Task: estimate the LDA result for cubic cerium dioxide.
Answer: unit cell volume (Z = 4) 154.5 Å³

Q: What does SevenNet-l3i5 (machine-learned potential) give for NiCoCeAs₂ (space group P4/nmm)?
A: The unit-cell volume (Z = 2) is 162.8 Å³.

Q: What does PBEsol give for double perovskite IrZnLa₂O₆?
A: The volume of the unit cell is 248.8 Å³ and the number of formula units Z is 2.

Task: estimate the LDA result for LiHfIrSn (space group F-43m).
Answer: unit cell volume (Z = 4) 255.2 Å³